HSE06+D3 predicts that SSe (P1) (under biaxial strain of +3% in the (010) plane) has a longest center-to-vertex distance in the S coordination polyhedron of 2.222 Å and an out-of-plane strain normal to (010) of -3.287 %.